We ran r²SCAN on Ti6Mn6Fe3Ga2Si in P-3m1 (remark: the magnetic order is undecided) and found that its total magnetic moment is 5.9 μB per formula unit.
When CsSnAs in P63mc is calculated with r²SCAN, the total magnetic moment is 0.00 μB per formula unit.
When PdPtNi2 in Pmm2 is calculated with PBEsol (remark: another spin order may be lower), the total magnetic moment is 2.15 μB per formula unit.
We ran r²SCAN on La4Ir2Sn3Ge2 in C2/m, #12 and found that its total magnetic moment is 0.00 μB per formula unit.
We ran r²SCAN on Ta2ZnB in P6_3/mmc, #194 and found that its total magnetic moment is 0.00 μB per formula unit.
When Ba6Mg23 in Fm-3m is calculated with r²SCAN (remark: the magnetic order is undecided), the total magnetic moment is 0.88 μB per formula unit.
When WN16S15F48 in Cm, #8 is calculated with HSE06+D3, the total magnetic moment is 0.00 μB per formula unit.
When InPb2Sn2 in I4/mmm, #139 is calculated with LDA, the total magnetic moment is 0.00 μB per formula unit.
When K2CeMnO4 in P2/m, #10 is calculated with r²SCAN+U, the total magnetic moment is 0.00 μB per formula unit.
We ran WC on SrCaRu2O6 in I-42m (remark: another spin order may be lower) and found that its total magnetic moment is 3.12 μB per formula unit.
When Tl2Cu2ZrS4 in C2/m, #12 is calculated with r²SCAN+rVV10, the total magnetic moment is 0.00 μB per formula unit.
When Cs2PtTe2 in Immm, #71 is calculated with PBE, the total magnetic moment is 0.00 μB per formula unit.